First-principles data

La3As2Te [P-3m1, #164] was studied in r²SCAN+rVV10, where its worst-axis resistivity scaling figure of merit ρ_0 × λ equals 71.4 ×10⁻¹⁶ Ω m².
FeTi6N4 [Cmcm, #63] was studied in r²SCAN, where its worst-axis resistivity scaling figure of merit ρ_0 × λ equals 21.9 ×10⁻¹⁶ Ω m².
Within r²SCAN, Sr3Ag4Zn4 [Immm, #71] is found to have a worst-axis resistivity scaling figure of merit ρ_0 × λ of 18.8 ×10⁻¹⁶ Ω m².
Within r²SCAN, Pd12CuBi3 [P4/mmm] is found to have a worst-axis resistivity scaling figure of merit ρ_0 × λ of 42.3 ×10⁻¹⁶ Ω m².
Within r²SCAN, CuAg4S2 [R-3m, #166] is found to have a worst-axis resistivity scaling figure of merit ρ_0 × λ of 23.5 ×10⁻¹⁶ Ω m².
Within r²SCAN, Hf2TiNiPd3As4 [Pm, #6] is found to have a worst-axis resistivity scaling figure of merit ρ_0 × λ of 239 ×10⁻¹⁶ Ω m².
Within r²SCAN, Mg2Ni3Ir [P63/mmc] is found to have a worst-axis resistivity scaling figure of merit ρ_0 × λ of 38.0 ×10⁻¹⁶ Ω m² and a current spin polarization of 3 %.
NbBi [Pmma, #51] was studied in r²SCAN+rVV10, where its worst-axis resistivity scaling figure of merit ρ_0 × λ equals 29.9 ×10⁻¹⁶ Ω m².